First-principles data

1. interfacial La_Ti in TiSi(111)/Si(001), 1.12×10¹⁴ atoms/cm²: hybrid DFT (HSE06) (remark: an idealized interface; the same calculation in r2SCAN failed its lab check) substitutional impurity energy on the titanium site in the second atomic plane of TiSi, referenced to the principal interface site 0.00 eV, site energy when replacing titanium in the interior of TiSi, with the main interface site taken as zero 2.97 eV
2. Cu in an interfacial interstitial site of the GaAs/Ge(001) heterostructure, 1.55×10¹⁴ atoms/cm²: hybrid DFT (HSE06) (remark: another sort of site lies lower) E_rel of an interstitial in bulk Ge vs. the main interface site 0.09 eV, energy at an interstitial site in the interface with respect to the main interfacial site 0.00 eV, E(Ge site, 1st atomic layer of Ge) − E(main interface site) -0.31 eV, E(interstitial in GaAs bulk) − E(main interface site) 0.33 eV
3. Sn in place of Ga or In at the interface of In0.5Ga0.5As on InP(001), 1.43×10¹⁴ per cm²: DFT (r2SCAN) site energy when replacing indium in the interior of InP, with the main interface site taken as zero 0.18 eV, energy at the In site in the seventh atomic layer of InP relative to the main interface site 0.18 eV, energy relative to the main interface site (In site, third atomic layer of InP) 0.13 eV, energy change on moving the impurity from the main interface site to the In site in the first atomic layer of InP 0.08 eV, substitutional impurity energy on the indium site in the second atomic plane of In0.5Ga0.5As, referenced to the principal interface site 0.00 eV, substitutional impurity energy on the gallium site in the second atomic plane of In0.5Ga0.5As, referenced to the principal interface site 0.04 eV
4. Al- or Ga-site Mg at the Al0.25Ga0.75As-on-GaAs(001) interface, 1.56×10¹⁴ atoms/cm²: DFT (r2SCAN) site energy when replacing gallium in the interior of Al0.25Ga0.75As, with the main interface site taken as zero 0.02 eV, site energy when replacing aluminum in the interior of Al0.25Ga0.75As, with the main interface site taken as zero 0.06 eV